{"compound": "strontium tantalum nitride Sr2TaN3", "space_group": "No. 15", "method": "r²SCAN", "stiffness matrix element C11 [GPa]": 131, "stiffness matrix element C12 [GPa]": 41.8, "stiffness matrix element C13 [GPa]": 39.8, "stiffness matrix element C22 [GPa]": 157, "stiffness matrix element C23 [GPa]": 50.6, "stiffness matrix element C33 [GPa]": 144}
{"compound": "Ti6MoRu5", "space_group": "Immm", "method": "r²SCAN", "Re(ε) at 633 nm": 21, "imaginary part of the relative permittivity at 633 nm": 42}
{"compound": "potassium lanthanum neodymium oxide K3La2NdO6", "space_group": "No. 12", "method": "r²SCAN", "closest Nd–O contact distance [angstrom]": 2.42, "closest La–O contact distance [angstrom]": 2.46, "closest K–O contact distance [angstrom]": 2.84}
{"compound": "Y2CClF", "space_group": "No. 156", "method": "r2SCAN+rVV10", "principal EFG component V_zz at the C site [×10²¹ V/m²]": 0.16, "asymmetry parameter η of the C EFG tensor": 0.00, "principal EFG component V_zz at the Cl site [×10²¹ V/m²]": 3.18, "asymmetry parameter η of the Cl EFG tensor": 0.00, "magnitude of the Cl quadrupole coupling constant [MHz]": 6.29, "highest ν_NQR(Cl) [MHz]": 3.14}